Calculated properties

DFT (r2SCAN) predicts that orthorhombic lithium hydrogen selenite [P2_12_12_1, no. 19] (at 300 K) has a frequency below which heat is carried (90%) of 255 cm-1.

DFT (r2SCAN) gives tetragonal Ba2 F2 Fe2 O1 S2 [I4/mmm, no. 139] a shear modulus of 39 GPa and a Young's modulus of 100 GPa.

DFT (r2SCAN) predicts that monoclinic B1 Cs1 Np1 S4 [P2_1/m, no. 11] has an electron mass (along a) of 4.9 m_e and an electron mass (along b) of 6.6 m_e.

DFT (r2SCAN) gives orthorhombic zinc germanium nitride(110) surface [Pna2_1, no. 33] (ZnN termination above Zn) a filled surface states above valence top of 1.16 eV, an empty surface states below conduction bottom of 0.28 eV and a tensile surface stress averaged over directions of -0.8 N/m.